Calculated properties

Within r2SCAN meta-GGA, Na6VO5Br in F-43m is found to have an electron occupation of the 3d subshell per vanadium atom of 3.0, an occupied V 3d band center relative to the valence band maximum of -4.00 eV, an electron occupation of the 2p subshell per oxygen atom of 5.1, an occupied O 2p band center relative to the valence band maximum of -2.33 eV, an electron occupation of the 4p subshell per bromine atom of 5.7 and an occupied Br 4p band center relative to the valence band maximum of -2.33 eV. Within r2SCAN meta-GGA, Li7Sn2 (110) in Cmmm (terminated by a half-occupied layer of Li, with 2 Li beneath) is found to have a specific surface energy of 0.55 J m⁻². Ba2Zr7O16 in R-3 was studied in r2SCAN meta-GGA, where its largest eigenvalue of κ_lat (r2SCAN, phonon BTE, T = 300 K) equals 5.93 W/(m·K). Within r2SCAN meta-GGA, CaP3 in C2/m is found to have an incompressibility of 58 GPa. Within r2SCAN meta-GGA, Y5ZrAs6 in C2/m is found to have an ε2^inter(3 eV) of 10 and an ε2^inter(5 eV) of 9.1. Within r²SCAN+rVV10 with HSE06 band edges, P63/mmc Cd(10-10) on P63mc ZnO(10-10) (remark: this method failed a lab check: a barrier's change between two metals on one substrate) is found to have an electron injection barrier of 0.14 eV and a hole injection barrier of 2.38 eV. Within r²SCAN+rVV10, C6H4LiNO3 in C2/c is found to have a m* of holes at 16° from the a-axis of 9.4 m₀, a hole effective mass along the b axis of 38 m₀ and a valence-band hole effective mass at an angle of 16° to the reciprocal axis c* of 46 m₀. Within r2SCAN meta-GGA, La2Mg6Sn3 in P-62m is found to have a number of electrons per f.u. not assigned to any atom of 1.78. Within SCAN+rVV10, a sheet of ScSe2 in P-1 (2 layers) (remark: doubtful) is found to have a me* of 0.89 m₀. The (310) surface of Sr3Ta4O12 in Im-3 (ending in half a plane of O over SrTa2O2) was studied in r2SCAN meta-GGA, where its vacuum work function equals 2.87 eV. Fr2CrH4F10 in P21/c was studied in r²SCAN+U, where its μ_Cr equals 1.62 μB. Within r²SCAN+U, FeV(PO4)2 in P21/m is found to have a volume of 11.6 A^3/atom.